Calculated properties

We ran r2SCAN on Cs₂HfCl₄Br₂(100) [C2/m] (12.7 Å thick) and found that its E_vac − E_VBM is 6.35 eV.
We ran PET-MAD-S 1.6 (machine-learned potential) on ZnSnP2 [R3m] (on the lattice of ZnSnAs2) and found that its wavenumber of the lowest-lying optical phonon at the Brillouin zone centre (negative if imaginary) is 67.45 1/cm.
We ran r2SCAN on Ca6Si2NF [Fm-3m] and found that its V/N is 21.6 Å³ per atom.
We ran LDA on MgLaAg₂ [R3̄m] and found that its V/N is 22.3 Å³ per atom.